## In₄CaNa (P-6m2)
r²SCAN results
magnetic moment: 0.00 μB/formula unit

## Mn₂LiO₂F₃ (Cmcm)
r²SCAN+U results
magnetic moment: 0.00 μB/formula unit

## BaOsF6 (R-3)
r²SCAN results
remark: the magnetic order is undecided
magnetic moment: 2.0 μB/formula unit

## Nb₃Ru₇O₂₀ (P2₁/m)
r²SCAN results
remark: the magnetic order is undecided
magnetic moment: 1.45 μB/formula unit

## Li8NiPd3Si4 (P-43m)
r²SCAN results
magnetic moment: 0.00 μB/formula unit

## chalcopyrite FeCuS₂
vdW-DF-cx results
remark: in its own antiferromagnetic order
magnetic moment: 0.00 μB/formula unit

## FeNi5 (P4/mmm)
rMS-RPBEl results
remark: another spin order may be lower
magnetic moment: 6.11 μB/formula unit

## NiV₆P (Pm-3)
HSE06 results
remark: another spin order may be lower
magnetic moment: 4.21 μB/formula unit

## Zr6Rh7Al16 (Fm-3m)
r²SCAN results
magnetic moment: 2.44 μB/formula unit

## In₂Ti₂N (P-3m1)
r²SCAN results
magnetic moment: 0.00 μB/formula unit

## Zn₃CdSrSe₅ (P2₁3)
r²SCAN+rVV10 results
magnetic moment: 0.00 μB/formula unit

## SnSiF₆ (R-3)
r²SCAN+rVV10 results
magnetic moment: 0.00 μB/formula unit

## Na₃SrO₈ (Fmmm)
r²SCAN results
magnetic moment: 3.0 μB/formula unit

## Pd3NiZn2 (P4/mmm)
OFR2 results
remark: another spin order may be lower
magnetic moment: 0.82 μB/formula unit

## Sc₄Ca₆Li₂O₁₁ (R-3m)
r²SCAN results
remark: the magnetic order is undecided
magnetic moment: 0.97 μB/formula unit

## Na4(O2)3 (I-4m2)
r²SCAN results
magnetic moment: 1.0 μB/formula unit

## SnFe₃Ge (R-3m)
r²SCAN results
magnetic moment: 7.13 μB/formula unit

## Be₂CdS₃ (Cmc2₁)
r²SCAN+rVV10 results
magnetic moment: 0.00 μB/formula unit

## NaFeO2 (P213)
HSE06 results
magnetic moment: 0.00 μB/formula unit

## VBaOF₄ (Fdd2)
r²SCAN+U results
magnetic moment: 1.00 μB/formula unit

## ReSn₁₆Ca₇O₃₂ (Cm)
r²SCAN results
remark: the magnetic order is undecided
magnetic moment: 1.00 μB/formula unit

## IrW₃Nb₂ (P4/mmm)
r²SCAN results
magnetic moment: 0.00 μB/formula unit

## Ca2Fe2TaN5 (Pca21)
r²SCAN results
magnetic moment: 0.00 μB/formula unit

## SnIr₃Li₄C (R3)
r²SCAN results
magnetic moment: 0.00 μB/formula unit